Simulation summary

crystal & space group & method & result \\
\hline
PTe₂O₇ & Pca2₁ & r²SCAN & first-neighbor distance r(P–O) 1.53 Å; first-neighbor distance r(Te–O) 1.89 Å \\
Ti₃Rh₂Zn₃ & P6̄2m & r²SCAN & first-neighbor distance r(Ti–Rh) 2.56 Å; first-neighbor distance r(Zn–Zn) 2.67 Å \\
Fr₂Ni₃Se₄ & Fmmm & r²SCAN+rVV10 & first-neighbor distance r(Ni–Se) 2.32 Å; first-neighbor distance r(Fr–Se) 3.62 Å \\
SmCu2In & Fm-3m & r²SCAN & first-neighbor distance r(Cu–In) 2.89 Å; first-neighbor distance r(Sm–Cu) 2.89 Å \\
C₇H₇NS₅ & P2₁/c & r²SCAN+rVV10 & first-neighbor distance r(C–H) 1.09 Å; first-neighbor distance r(C–N) 1.15 Å; first-neighbor distance r(C–C) 1.37 Å; first-neighbor distance r(C–S) 1.65 Å \\
Mn₃Te₂Se₂ & C2/m & r²SCAN & first-neighbor distance r(Mn–Se) 2.52 Å; first-neighbor distance r(Mn–Te) 2.83 Å \\
Zr₂Pt₂SnGe & Pm & r²SCAN & first-neighbor distance r(Zr–Pt) 2.65 Å; first-neighbor distance r(Pt–Ge) 2.66 Å; first-neighbor distance r(Pt–Sn) 2.72 Å \\
LaRhGa & P6̄2m & r²SCAN & first-neighbor distance r(Rh–Ga) 2.66 Å; first-neighbor distance r(La–Rh) 2.99 Å \\
K₂SeBr₂F₄ & I4/mmm & r²SCAN & first-neighbor distance r(Se–F) 1.93 Å; first-neighbor distance r(Se–Br) 2.60 Å; first-neighbor distance r(K–F) 3.25 Å \\
Rb₆MgBr₈ & Fm3̄m & r²SCAN+rVV10 & first-neighbor distance r(Mg–Br) 2.74 Å; first-neighbor distance r(Rb–Br) 3.37 Å \\
Sc4SnGeN2 & P-6m2 & r²SCAN & first-neighbor distance r(Sc–N) 2.23 Å; first-neighbor distance r(Sc–Ge) 2.87 Å; first-neighbor distance r(Sc–Sn) 3.07 Å \\
C₄H₃NO₄S₄ & P2₁/c & r²SCAN+rVV10 & first-neighbor distance r(H–O) 1.01 Å; first-neighbor distance r(C–H) 1.08 Å; first-neighbor distance r(C–C) 1.38 Å; first-neighbor distance r(O–S) 1.45 Å; first-neighbor distance r(N–S) 1.60 Å; first-neighbor distance r(C–S) 1.69 Å \\
C₃H₆NNaO₄ & P2₁/c & r²SCAN+rVV10 & first-neighbor distance r(O–H) 0.98 Å; first-neighbor distance r(C–H) 1.09 Å; first-neighbor distance r(C–O) 1.26 Å; first-neighbor distance r(C–N) 1.28 Å; first-neighbor distance r(Na–O) 2.35 Å \\
MgZn2-type KPb₂ & - & r²SCAN & first-neighbor distance r(Pb–Pb) 3.33 Å; first-neighbor distance r(K–Pb) 3.91 Å \\
FeAgZn₄ & P4/mmm & r²SCAN & first-neighbor distance r(Fe–Zn) 2.62 Å; first-neighbor distance r(Zn–Zn) 2.68 Å; first-neighbor distance r(Ag–Ag) 2.73 Å \\
Li₄CdSn₂S₇ & Cc & r²SCAN & first-neighbor distance r(Sn–S) 2.36 Å; first-neighbor distance r(Li–S) 2.40 Å; first-neighbor distance r(Cd–S) 2.54 Å \\